face-centered cubic Au
functional: DFT-PBEsol
cell volume V: 68.07 Å³
number of atoms in the cell: 4

Cs3NaS2 [#115]
functional: DFT-r2SCAN
unit-cell volume: 245.3 Å³
number of formula units Z: 1

RbLa2Br4Cl [#140]
functional: DFT-r2SCAN
unit-cell volume (32 atoms): 1018 Å³

Ti3Fe2Zn [#123]
functional: rMS-RPBEl
volume of the conventional unit cell: 81.92 Å³
number of formula units Z: 1

RbZr3Te2 [#129]
functional: rev-vdW-DF2
unit cell volume (12 atoms): 419.2 Å³

C14H14N2O6Sn [C2/c]
functional: r²SCAN+rVV10
conventional cell volume: 1443 Å³
number of formula units Z: 4

CsKFe4O7 [#149]
functional: DFT-r2SCAN
volume of the unit cell (13 atoms): 166.9 Å³

La6FeBi2 [#189]
functional: vdW-DF2
cell volume (Z = 1): 316.9 Å³
volume per atom: 35.22 Å³

Cd4SSe3 [#115]
functional: PET-MAD-S 1.6 (machine-learned potential)
volume of the conventional unit cell: 223.4 Å³
number of formula units Z: 1

TiNbCo2Cu [P42/mnm]
functional: DFT-r2SCAN
unit-cell volume: 268.9 Å³
number of formula units Z: 4

GdPd3 [#221]
functional: r²SCAN+D3
unit-cell volume: 68.24 Å³
number of atoms in the cell: 4
volume per atom: 17.06 Å³

BaMgSi3 [#119]
functional: PET-OMAD-S (machine-learned potential)
remark: doubtful: it relaxed to a cell whose proportions differ from the given one's by over 8%
cell volume V (10 atoms): 216.4 Å³

In6BiPt3 [Cm]
functional: DFT-PBEsol
conventional cell volume: 469.3 Å³
number of formula units Z: 2
volume per atom: 23.46 Å³

ordered Cd0.5Zn0.5Se [#166]
functional: DFT-PBEsol
cell volume V (hexagonal axes): 242.9 Å³
number of atoms in the cell: 12

LuTeH [P-6m2]
functional: SevenNet-l3i5 (machine-learned potential)
unit-cell volume (Z = 1): 54.23 Å³
volume per atom: 18.08 Å³

Sm8Si4O14Te5Se [#141]
functional: r²SCANh
conventional cell volume (Z = 4): 2211 Å³
volume per atom: 17.27 Å³

Cu2Co2PtNi [#123]
functional: PET-OMat-S (machine-learned potential)
unit cell volume (Z = 1): 72.46 Å³

La2Cu4Ga3Sn [P-4m2]
functional: DFT-r2SCAN
cell volume V: 190.6 Å³
number of atoms in the cell: 10

Ba2Mg5Si3 [#99]
functional: DFT-PBEsol
cell volume: 248.8 Å³
number of atoms in the cell: 10
volume per atom: 24.88 Å³

Sb2Si2O7 [Fd-3m]
functional: DFT-PBEsol
cell volume (Z = 8): 921.6 Å³
volume per atom: 10.47 Å³

Ca6Pt2Au [#162]
functional: DFT-r2SCAN
conventional cell volume (9 atoms): 292.4 Å³

BaZrIrAl [#216]
functional: DFT (LDA)
cell volume V (16 atoms): 315.9 Å³

LiCuP2 [#12]
functional: DFT-PBEsol
unit cell volume (8 atoms): 136.4 Å³
volume per atom: 17.05 Å³

delta-TiH2
functional: DFT-PBEsol
unit cell volume: 83.80 Å³
number of atoms in the cell: 12
volume per atom: 6.983 Å³